Computed values

compound; space group; case; theory; molecular-field Néel point (fit to ordered spin states) [K]; Weiss temperature θ from a fit to spin-configuration energies [K]; magnon bandwidth W from a fit to the energies of magnetic configurations [meV]; spin-wave speed c from a spin model fitted to the energies of magnetic orderings [km s⁻¹]
Ti3Ta2V4WO20; Cmmm; transition: Néel; r²SCAN+U fit to orders; 204; 82; 82; 6.7